With r2SCAN, we obtain for Cs<sub>5</sub>VP<sub>2</sub>Br<sub>2</sub> in P4<sub>2</sub>/mmc a magnetic moment per formula unit of 2.0 μB.
With r²SCAN+rVV10, we obtain for Cu<sub>2</sub>Hg<sub>2</sub>O<sub>5</sub> in P-1 a net magnetisation per formula unit of 0.00 Bohr magnetons.
Calculations on Li3Fe2SnO6 in P-1 with r²SCAN+U yield a net magnetic moment of 0.00 μB per formula unit.
With r²SCAN+rVV10, we obtain for Mg<sub>7</sub>Bi<sub>5</sub> in R-3m a total magnetic moment of 0.00 μB per formula unit.
With r2SCAN, we obtain for Dy2CuAs2 in P63/mmc (remark: 4f moments left out) a total spin moment of 0.00 μB/formula unit.
With r2SCAN, we obtain for SrGaAsO in P6<sub>3</sub>mc a magnetic moment of 0.00 μB/formula unit.
Calculations on NbW<sub>4</sub> in R-3m with r2SCAN yield a net magnetic moment of 0.00 μB per formula unit.
With r2SCAN, we obtain for MnFeB in C2/m a total magnetization of 0.00 μB per formula unit.